Calculated properties

In the lab, Mn3Al2Si3O12 (Ia-3d) shows a formation enthalpy of -2.947 eV/atom (spessartine, 298 K).
Q: What does revPBE give for Mn3Al2Si3O12 in Ia-3d, #230?
A: The formation enthalpy is -2.25 eV atom⁻¹.

Task: estimate the DFT-r2SCAN result for PtAlNbO6 in P312.
Answer: formation enthalpy -2.14 eV atom⁻¹

Task: estimate the DFT-r2SCAN result for Cs2CoSe2 in Ibam.
Answer: formation enthalpy -1.01 eV atom⁻¹

Task: estimate the DFT (LDA) result for ScBiS2 in C2/c, #15.
Answer: formation enthalpy -1.41 eV atom⁻¹

Q: What does r2SCAN+rVV10 give for Tl3NdTm2Se6 in C2/m, #12?
A: The formation enthalpy is -1.59 eV atom⁻¹.

Task: estimate the DFT-HSE06 result for Mg3Al2O6 in R3m, #160.
Answer: formation enthalpy -2.88 eV atom⁻¹

Task: estimate the rVV10 result for AlGaS2I2 in Pc, #7.
Answer: formation enthalpy -0.97 eV atom⁻¹

Q: What does DFT-r2SCAN give for Ti3Os in Immm?
A: The formation enthalpy is -0.44 eV atom⁻¹.

Task: estimate the r2SCAN+rVV10 result for CdInPS in Pmn21, #31.
Answer: formation enthalpy -0.56 eV atom⁻¹

Q: What does r2SCANh give for Y7GaTa24N48 in Cm, #8?
A: The formation enthalpy is -1.33 eV atom⁻¹.

Task: estimate the r2SCAN+U result for MnTaO5 in Pnma, #62.
Answer: formation enthalpy -2.16 eV atom⁻¹

Task: estimate the DFT-r2SCAN result for HfFeGe in P-62m.
Answer: formation enthalpy -0.55 eV atom⁻¹

In the lab, Fe2Mo3O12 (P21/c) shows a formation enthalpy of -2937 kJ/mol, or -1.791 eV/atom.
Q: What does r2SCANh give for Fe2Mo3O12 in Pbcn?
A: The formation enthalpy is -1.99 eV atom⁻¹.

Task: estimate the DFT-r2SCAN result for VCr3Ni3 in I4mm, #107.
Answer: formation enthalpy -0.01 eV atom⁻¹

Task: estimate the revTPSS result for Pb4SeTe3 in Cmmm, #65 (remark: doubtful: it includes the strain energy of another functional's geometry).
Answer: formation enthalpy -0.43 eV atom⁻¹

Task: estimate the DFT-r2SCAN result for CaPtGe in Pnma, #62.
Answer: formation enthalpy -0.98 eV atom⁻¹

As measured, Ga2Te3 (α, F-43m) has a formation enthalpy of -239 kJ/mol.
Task: estimate the DFT-PBEsol result for Ga2Te3 (gallium(III) telluride) in I41md, #109.
Answer: formation enthalpy -0.24 eV atom⁻¹

Task: estimate the SevenNet-l3i5 (machine-learned potential) result for AgCuCl6 in R-3, #148 (remark: doubtful: it relaxed to a cell whose proportions differ from the given one's by over 8%).
Answer: formation enthalpy -0.21 eV atom⁻¹

Q: What does DFT-r2SCAN give for CaInSn in P63mc, #186?
A: The formation enthalpy is -0.49 eV atom⁻¹.

Task: estimate the r2SCAN+rVV10 result for NH4At2 in P42/nmc, #137.
Answer: formation enthalpy -0.35 eV atom⁻¹

Q: What does DFT-r2SCAN give for Sc2SnSb in Cmcm, #63?
A: The formation enthalpy is -0.89 eV atom⁻¹.

Q: What does DFT-r2SCAN give for LiCrN2 in Pna21, #33?
A: The formation enthalpy is -0.60 eV atom⁻¹.

Q: What does r2SCAN+rVV10 give for GaSiO3 in I41/a, #88?
A: The formation enthalpy is -2.40 eV atom⁻¹.

Task: estimate the DFT-HSE06 result for K6NaGeVO8 in P-1.
Answer: formation enthalpy -1.92 eV atom⁻¹

Q: What does r2SCAN+rVV10 give for Cs2NaSb in P63/mmc, #194?
A: The formation enthalpy is -0.57 eV atom⁻¹.

Q: What does DFT-r2SCAN give for AcZrRuO6 in P312, #149?
A: The formation enthalpy is -2.73 eV atom⁻¹.

In the lab, MgSiO3 (R-3) shows a formation enthalpy of -1486.6 kJ/mol (ilmenite, 298.15 K).
Task: estimate the MS2 result for akimotoite (magnesium metasilicate).
Answer: formation enthalpy -2.80 eV atom⁻¹

Task: estimate the DFT-r2SCAN result for Hf5C4O in C2/m, #12.
Answer: formation enthalpy -1.47 eV atom⁻¹

Q: What does r2SCAN+rVV10 give for Pd3P2S8 (palladium thiophosphate) in P-3m1, #164?
A: The formation enthalpy is -0.38 eV atom⁻¹.

Task: estimate the DFT-HSE06 result for Rh5Zn4Al in P4/mmm, #123 (remark: doubtful: it includes the strain energy of another functional's geometry).
Answer: formation enthalpy -0.73 eV atom⁻¹

Task: estimate the MACE-MPA-0 (machine-learned potential) result for Li2GaBSe4 in I-4, #82.
Answer: formation enthalpy -0.71 eV atom⁻¹

Q: What does r2SCAN+rVV10 give for Ba3Cr2O8 (barium chromate(V)) in R-3m, #166?
A: The formation enthalpy is -2.78 eV atom⁻¹.